Calculated properties

| crystal | space group | functional | remark | r2SCAN Boltzmann-transport lattice thermal conductivity anisotropy (highest/lowest direction) at room temperature | lattice thermal conductivity along the least conductive direction at room temperature (BTE, r2SCAN) [W/m-K] | average lattice thermal conductivity at room temperature (r2SCAN) [W/m-K] |
|---|---|---|---|---|---|---|
| CuVF6 | P-1 | Boltzmann equation in r2SCAN | without scattering by spins | 2.99 | 2.05 | 4.09 |